First-principles data

BLYP run on Ag₃TaSSe₃ (R3m) finished: hole mass (harmonic mean over directions) = 0.687 m_e
r2SCAN run on Y₂AlGaO₄S₂ (I4mm) finished: hole mass (harmonic mean over directions) = 0.813 m_e, highest zone-centre vibration of the computed cell = 685.0 cm⁻¹, energy of mixing from YAlO2S and YGaO2S in the P4mm structure = 1.376 meV/atom
r2SCAN run on KNa₂H₂F (Amm2) finished: hole mass (harmonic mean over directions) = 1.696 m_e, highest zone-centre vibration of the computed cell = 925.6 cm⁻¹, energy of mixing from K3H2F and Na3H2F in the I4/mmm structure = 45.38 meV/atom
MS-PBEl run on C₄H₇I₂NS₂ (Cc), 2.5 GPa (remark: doubtful) finished: hole mass (harmonic mean over directions) = 2.400 m_e